DFT results

We ran DFT (r2SCAN) on CuScS2 (Pnma, orthorhombic) and found that its per-axis rms displacement of Cu atoms from equilibrium at 0 K is 0.053 Å, its per-axis rms displacement of Sc atoms from equilibrium at 0 K is 0.048 Å and its per-axis rms displacement of S atoms from equilibrium at 0 K is 0.050 Å.
When face-centered cubic iridium is calculated with DFT (r2SCAN), the rigidity modulus is 239 GPa and the Young's modulus is 593 GPa. Experiment gives Ir (Fm-3m) a shear modulus of 217 GPa and a Young's modulus of 528 GPa (fcc, 293 K).
We ran DFT (r2SCAN) on InSn2 (C2/m, monoclinic) and found that its L* value is 95, its CIELAB a* is 0.00, its colour coordinate b* is -1 and its C* value in CIELAB color space is 1.
When the (0001) Ti3O surface (P312, trigonal) (outermost layer a half-occupied layer of O, subsurface 3 Ti) is calculated with DFT (r2SCAN), the γ_surf is 1.97 J m⁻².